Simulation summary

Within r²SCAN, Ca2Cu3ZnP4 [P-4m2] is found to have a Drude plasma energy ħΩ_p of 4.60 eV, an rms band velocity at the Fermi level of 10.2 ×10⁵ m/s, a ρλ of 25.6 ×10⁻¹⁶ Ω m², a ħω_p,min of 0.85 eV, a maximum Drude plasma frequency of 5.60 eV and a ρλ product along the best axis of 17.5 ×10⁻¹⁶ Ω m². Sc4Cu2AgAl [R-3m] was studied in r²SCAN, where its Drude plasma energy ħΩ_p equals 3.95 eV, its rms band velocity at the Fermi level equals 4.05 ×10⁵ m/s, its ρλ equals 13.3 ×10⁻¹⁶ Ω m², its ħω_p,min equals 3.38 eV, its maximum Drude plasma frequency equals 4.20 eV and its ρλ product along the best axis equals 11.8 ×10⁻¹⁶ Ω m². Within r²SCAN, Ag5Zn3 [P4/mmm] is found to have a Drude plasma energy ħΩ_p of 8.78 eV, an rms band velocity at the Fermi level of 13.4 ×10⁵ m/s, a ρλ of 8.85 ×10⁻¹⁶ Ω m², a ħω_p,min of 8.67 eV, a maximum Drude plasma frequency of 8.83 eV and a ρλ product along the best axis of 8.35 ×10⁻¹⁶ Ω m². Rh2Ge [Pnma] was studied in r²SCAN, where its Drude plasma energy ħΩ_p equals 2.94 eV, its rms band velocity at the Fermi level equals 2.38 ×10⁵ m/s, its ρλ equals 14.9 ×10⁻¹⁶ Ω m², its ħω_p,min equals 2.76 eV, its maximum Drude plasma frequency equals 3.21 eV and its ρλ product along the best axis equals 12.9 ×10⁻¹⁶ Ω m². LaVOSe2 [C2/m] was studied in r²SCAN, where its Drude plasma energy ħΩ_p equals 0.57 eV, its rms band velocity at the Fermi level equals 1.72 ×10⁵ m/s, its ρλ equals 358 ×10⁻¹⁶ Ω m², its ħω_p,min equals 0.17 eV, its maximum Drude plasma frequency equals 0.73 eV and its ρλ product along the best axis equals 202 ×10⁻¹⁶ Ω m². Ca2Ag5Zn5 [Pmmm] was studied in r²SCAN, where its Drude plasma energy ħΩ_p equals 6.41 eV, its rms band velocity at the Fermi level equals 8.50 ×10⁵ m/s, its ρλ equals 11.0 ×10⁻¹⁶ Ω m², its ħω_p,min equals 5.60 eV, its maximum Drude plasma frequency equals 7.24 eV and its ρλ product along the best axis equals 9.22 ×10⁻¹⁶ Ω m². CaIrAs [Cmcm] was studied in r²SCAN, where its Drude plasma energy ħΩ_p equals 3.20 eV, its rms band velocity at the Fermi level equals 5.19 ×10⁵ m/s, its ρλ equals 27.9 ×10⁻¹⁶ Ω m², its ħω_p,min equals 2.24 eV, its maximum Drude plasma frequency equals 3.84 eV and its ρλ product along the best axis equals 19.9 ×10⁻¹⁶ Ω m². Within r²SCAN, Pt5Ag2ZnB2 [P4/mbm] is found to have a Drude plasma energy ħΩ_p of 4.39 eV, an rms band velocity at the Fermi level of 6.11 ×10⁵ m/s, a ρλ of 16.8 ×10⁻¹⁶ Ω m², a ħω_p,min of 3.81 eV, a maximum Drude plasma frequency of 5.36 eV and a ρλ product along the best axis of 11.1 ×10⁻¹⁶ Ω m². PaCuPO [P4/nmm] was studied in r²SCAN, where its Drude plasma energy ħΩ_p equals 1.75 eV, its rms band velocity at the Fermi level equals 1.89 ×10⁵ m/s, its ρλ equals 35.8 ×10⁻¹⁶ Ω m², its ħω_p,min equals 1.35 eV, its maximum Drude plasma frequency equals 1.91 eV and its ρλ product along the best axis equals 33.9 ×10⁻¹⁶ Ω m². RaCrS2 [P4/nmm] was studied in r2SCAN+rVV10, where its Drude plasma energy ħΩ_p equals 0.56 eV, its rms band velocity at the Fermi level equals 2.17 ×10⁵ m/s, its ρλ equals 365 ×10⁻¹⁶ Ω m², its ħω_p,min equals 0.04 eV, its maximum Drude plasma frequency equals 0.68 eV and its ρλ product along the best axis equals 244 ×10⁻¹⁶ Ω m². Within r2SCAN+rVV10, BaPtSb2 [Cmcm] is found to have a Drude plasma energy ħΩ_p of 3.84 eV, an rms band velocity at the Fermi level of 7.27 ×10⁵ m/s, a ρλ of 25.1 ×10⁻¹⁶ Ω m², a ħω_p,min of 2.27 eV, a maximum Drude plasma frequency of 4.63 eV and a ρλ product along the best axis of 17.8 ×10⁻¹⁶ Ω m². Within r2SCAN+rVV10, TlRhNpSe3 [Cmcm] is found to have a Drude plasma energy ħΩ_p of 2.08 eV, an rms band velocity at the Fermi level of 2.91 ×10⁵ m/s, a ρλ of 36.9 ×10⁻¹⁶ Ω m², a ħω_p,min of 1.31 eV, a maximum Drude plasma frequency of 3.08 eV and a ρλ product along the best axis of 18.6 ×10⁻¹⁶ Ω m². BaLaIn [P4/nmm] was studied in r²SCAN, where its Drude plasma energy ħΩ_p equals 2.78 eV, its rms band velocity at the Fermi level equals 3.87 ×10⁵ m/s, its ρλ equals 26.5 ×10⁻¹⁶ Ω m², its ħω_p,min equals 0.67 eV, its maximum Drude plasma frequency equals 3.38 eV and its ρλ product along the best axis equals 18.1 ×10⁻¹⁶ Ω m². Within r²SCAN, Pd2Pt3Sn2 [C2/m] is found to have a Drude plasma energy ħΩ_p of 5.38 eV, an rms band velocity at the Fermi level of 6.81 ×10⁵ m/s, a ρλ of 12.5 ×10⁻¹⁶ Ω m², a ħω_p,min of 4.59 eV, a maximum Drude plasma frequency of 6.13 eV and a ρλ product along the best axis of 9.88 ×10⁻¹⁶ Ω m². Within r²SCAN, YMgGa3 [I-4m2] is found to have a Drude plasma energy ħΩ_p of 4.87 eV, an rms band velocity at the Fermi level of 6.19 ×10⁵ m/s, a ρλ of 13.6 ×10⁻¹⁶ Ω m², a ħω_p,min of 4.33 eV, a maximum Drude plasma frequency of 5.82 eV and a ρλ product along the best axis of 9.14 ×10⁻¹⁶ Ω m². Within r²SCAN, BaPd4CuSb2 [R-3m] is found to have a Drude plasma energy ħΩ_p of 3.97 eV, an rms band velocity at the Fermi level of 4.64 ×10⁵ m/s, a ρλ of 16.4 ×10⁻¹⁶ Ω m², a ħω_p,min of 1.26 eV, a maximum Drude plasma frequency of 4.78 eV and a ρλ product along the best axis of 11.5 ×10⁻¹⁶ Ω m².